[full matrix elements in PBEsol, on HSE06's bands] Si2BP (I-42d, No. 122): electron mobility calculated with full electron–phonon matrix elements = 1000 cm²/(V s)
[full matrix elements in PBEsol, on HSE06's bands] Ag2GeS3 (Cc): electron mobility calculated with full electron–phonon matrix elements = 250 cm²/(V s)